DFT results

DFT-r2SCAN predicts that TcAuAl2 [P4/mmm, tetragonal] has a quadrupole coupling size (Al) of 7.46 MHz and a highest NQR line (Al) of 2.04 MHz.
DFT-r2SCAN predicts that Mg3WN4 [Pmn21] has a lattice thermal conductivity along a at 300 K by the Boltzmann equation in r2SCAN of 38.73 W/(m K), a lattice thermal conductivity along b at 300 K by the Boltzmann equation in r2SCAN of 31.68 W/(m K), a lattice thermal conductivity along c at 300 K by the Boltzmann equation in r2SCAN of 41.81 W/(m K), a free path beyond which half of the heat is carried at 300 K by the Boltzmann equation in r2SCAN of 207.2 nm, a mean lattice thermal conductivity with one isotope of each element at 300 K by the Boltzmann equation in r2SCAN of 38.80 W/(m K) and a share of the heat-carrying phonons' scattering that is by four-phonon collisions at 300 K by the Boltzmann equation in r2SCAN of 2.0 %.